formula  space group  functional  static index of refraction (electronic only)  ε$_∞$  589 nm refractive index  Δn(λ → ∞)  birefringence at a wavelength of 589 nm  Abbe number
O8 Sb1 Tl1 V2  No. 62  r2SCAN shifted to the HSE06 gap  2.05  4.18  2.11  0.066  0.071  22
Cu2 Fr2 Hf1 Se4  No. 21  r2SCAN+rVV10 shifted to the HSE06 gap  2.33  5.42  2.47  0.114  0.145  12
C$_{10}$H$_8$N$_{12}$O$_2$Zn$_2$  No. 15  r2SCAN+rVV10 shifted to the HSE06 gap  1.83  3.36  1.89  0.404  0.465  19
β-Li$_3$TaO$_4$  No. 15  r2SCAN shifted to the HSE06 gap  1.91  3.63  1.94  0.033  0.034  43